DFT results

| Formula | Space group | System | Method | Result | observed |
|---|---|---|---|---|---|
| Li2Mo5Ni12 | Immm | - | r²SCAN | volumetric mass density 8.67 g/cm3; formation energy ΔE_cp relative to the most competing phases 43 meV/atom; atomization energy per atom 4.59 eV atom⁻¹; DOS at E_F 0.70 per eV per atom | - |
| tetragonal Sr2HgWO6 (strontium mercury tungsten oxide) | I4/m, tetragonal | - | r2SCAN+rVV10 | volumetric mass density 7.83 g/cm3; formation energy ΔE_cp relative to the most competing phases 87 meV/atom; atomization energy per atom 5.44 eV atom⁻¹ | - |
| monoclinic KLuCl4 (potassium lutetium chloride) | P2/c, monoclinic | - | r2SCAN+rVV10 | volumetric mass density 3.32 g/cm3; formation energy ΔE_cp relative to the most competing phases 33 meV/atom; atomization energy per atom 4.32 eV atom⁻¹ | - |
| hexagonal intermetallic LuNiAl | P-62m, hexagonal | - | r²SCAN | volumetric mass density 8.49 g/cm3; formation energy ΔE_cp relative to the most competing phases 11 meV/atom; atomization energy per atom 4.82 eV atom⁻¹; DOS at E_F 0.66 per eV per atom | - |
| rhombohedral CsNa3Se2 (cesium sodium selenide) | R-3m, rhombohedral | - | r²SCAN | volumetric mass density 3.12 g/cm3; formation energy ΔE_cp relative to the most competing phases 75 meV/atom; atomization energy per atom 2.71 eV atom⁻¹ | - |
| monoclinic intermetallic ScNiBe2 | C2/m, monoclinic | - | GGA-PBE | volumetric mass density 4.22 g/cm3; atomization energy per atom 4.42 eV atom⁻¹; DOS at E_F 0.56 per eV per atom | - |
| Mg5Ni3Sb | P1 | - | r²SCAN | volumetric mass density 4.59 g/cm3; formation energy ΔE_cp relative to the most competing phases 39 meV/atom; atomization energy per atom 2.99 eV atom⁻¹; DOS at E_F 0.36 per eV per atom | - |
| orthorhombic KBaVO4 (potassium barium vanadium oxide) | Pnma, orthorhombic | - | r²SCAN | volumetric mass density 4.07 g/cm3; formation energy ΔE_cp relative to the most competing phases -27 meV/atom; atomization energy per atom 5.58 eV atom⁻¹ | - |
| Nb2N | Pnnm | no spin | r²SCAN | volumetric mass density 8.22 g/cm3; atomization energy per atom 6.90 eV atom⁻¹; DOS at E_F 0.457 per eV per atom | Nb2N (hexagonal, P63/mmc): density = 8.31 g/cm³ (theoretical (X-ray) density) |
| tetragonal Sr2BiGaO6 (strontium bismuth gallium oxide) | I4/m, tetragonal | - | r²SCAN | volumetric mass density 7.02 g/cm3; formation energy ΔE_cp relative to the most competing phases 22 meV/atom; atomization energy per atom 4.76 eV atom⁻¹ | - |
| tetragonal KNaCdTe2 (potassium sodium cadmium telluride) | I-4m2, tetragonal | - | r²SCAN | volumetric mass density 4.20 g/cm3; formation energy ΔE_cp relative to the most competing phases 36 meV/atom; atomization energy per atom 2.46 eV atom⁻¹ | - |
| hexagonal intermetallic ThRuGa | P-62m, hexagonal | - | r²SCAN | volumetric mass density 11.07 g/cm3; atomization energy per atom 5.67 eV atom⁻¹; DOS at E_F 0.66 per eV per atom | - |
| tetragonal I4OW | I4/m, tetragonal | - | r2SCAN+D4 | volumetric mass density 6.21 g/cm3; DOS at E_F 0.11 per eV per atom | - |
| tetragonal As2BGa2Sb | I-4m2, tetragonal | - | GGA-PBEsol | volumetric mass density 5.527 g/cm3; mean nearest-neighbour distance 2.347 Å; length of lattice vector a 3.870 Å; unit-cell parameter c 16.93 Å; average B-site bond length (4 nearest neighbors) 2.224 Å | - |
| tetragonal Mn2NiPtSb2 (manganese nickel platinum antimonide) | I-42d, tetragonal | - | r²SCAN | volumetric mass density 9.07 g/cm3; formation energy ΔE_cp relative to the most competing phases 9 meV/atom; atomization energy per atom 4.13 eV atom⁻¹; DOS at E_F 0.31 per eV per atom | - |
| orthorhombic MgNiSb (magnesium nickel antimonide) | Pnma, orthorhombic | - | r2SCAN+rVV10 | volumetric mass density 6.25 g/cm3; formation energy ΔE_cp relative to the most competing phases 47 meV/atom; atomization energy per atom 3.56 eV atom⁻¹; DOS at E_F 0.41 per eV per atom | - |